DFT results

YTaFe2 [P4/mmm] by r2SCAN meta-GGA => Y local moment -0.20 μ_B, Ta local moment -0.44 μ_B, Fe local moment 2.42 μ_B
U₄Tc₇Ge₆ (uranium technetium germanide) [Im3̄m] by r2SCAN meta-GGA => U local moment 1.18 μ_B
MnVF₆ (manganese vanadium fluoride) [P1̄] by r²SCAN+U => Mn local moment 4.18 μ_B, V local moment 0.89 μ_B
V₂MoAl intermetallic [P4₂/mmc] by r2SCAN meta-GGA => V local moment 0.32 μ_B
LaNi3Pt2 [P6/mmm] by r2SCAN meta-GGA => La local moment -0.06 μ_B, Ni local moment 0.65 μ_B, Pt local moment 0.14 μ_B
Na₂LaPuS₄ (sodium lanthanum plutonium sulfide) [P2/m] by r2SCAN meta-GGA => Pu local moment 4.74 μ_B
Hf₂Fe₅SiB₂ [P4/mbm] by r2SCAN meta-GGA => Hf local moment -0.08 μ_B, B local moment -0.05 μ_B
Ba3CeTiS6 [R-3c] by r²SCAN+rVV10 => Ce local moment 0.97 μ_B
U₃Pt₃Sn₄ intermetallic [I4̄3d] by r2SCAN meta-GGA => Pt local moment 0.00 μ_B
La3CuO6 [Cmc21] by r2SCAN meta-GGA => Cu local moment 0.88 μ_B
RbMnZrS₃ (rubidium manganese zirconium sulfide) [Cmcm] by r2SCAN meta-GGA => Mn local moment 3.74 μ_B, Zr local moment -0.25 μ_B
CsPuCl5 [Immm] by r²SCAN+U => Pu local moment 3.84 μ_B
YAmO₄ (yttrium americium oxide) [R3̄m] by r2SCAN meta-GGA => Am local moment 4.16 μ_B
TlCuOsBr6 [P312] by r²SCAN+rVV10 => Cu local moment 0.30 μ_B, Os local moment 0.95 μ_B, Br local moment 0.06 μ_B
FeCo₅ intermetallic [P3̄m1] by r2SCAN meta-GGA => Fe local moment 2.97 μ_B
K₃YbAt₆ [C2] by r²SCAN+rVV10 => Yb local moment 0.60 μ_B
SrNi3 [Pmmn] by r2SCAN meta-GGA => Sr local moment -0.03 μ_B
V4OF11 [P1] by r²SCAN+U => O local moment -0.18 μ_B
LaY₂Mg₃ intermetallic [P4/mmm] by r2SCAN meta-GGA => La local moment -0.09 μ_B, Y local moment 0.05 μ_B
MnV₃Sb₂(PO₄)₆ [P1] by r²SCAN+U => Mn local moment 4.10 μ_B
La2MnVO6 [P21/c] by r²SCAN+U => Mn local moment 4.10 μ_B, V local moment 0.94 μ_B
NbCo₇ intermetallic [Fm3̄m] by r2SCAN meta-GGA => Nb local moment -0.49 μ_B
LiCeCuCl6 [P-1] by r2SCAN meta-GGA => Ce local moment 0.71 μ_B, Cu local moment -0.45 μ_B
La2Y4Sn3O2 [I4/mmm] by r2SCAN meta-GGA => La local moment 0.09 μ_B, Y local moment 0.03 μ_B
Cs3Tl2NpSe6 [C2/m] by r²SCAN+rVV10 => Tl local moment 0.05 μ_B, Np local moment 3.08 μ_B
NiPtGeO₆ [P3̄1c] by r²SCAN+U => Ni local moment 1.78 μ_B, Pt local moment 0.34 μ_B, O local moment 0.27 μ_B
Co₂Rh₂IrPt₂ intermetallic [C2/m] by r2SCAN meta-GGA => Co local moment 2.20 μ_B, Rh local moment 0.58 μ_B, Ir local moment 0.56 μ_B, Pt local moment 0.20 μ_B
RbLiU₂Se₅ (rubidium lithium uranium selenide) [I4/mcm] by r²SCAN+rVV10 => U local moment 2.00 μ_B
YCu3Pt4O12 [Im-3] by r2SCAN meta-GGA => Cu local moment 0.54 μ_B, Pt local moment -0.04 μ_B, O local moment 0.06 μ_B
Sc₁₂Fe₆Ga intermetallic [Im3̄] by r2SCAN meta-GGA => Sc local moment -0.18 μ_B, Fe local moment 2.08 μ_B, Ga local moment 0.03 μ_B
Cs₂CrI₄ (cesium chromium iodide) [I4/mmm] by r²SCAN+U+rVV10 => Cr local moment 3.84 μ_B
Au2Am(SO4)4 [C2/m] by r2SCAN meta-GGA => Am local moment 5.59 μ_B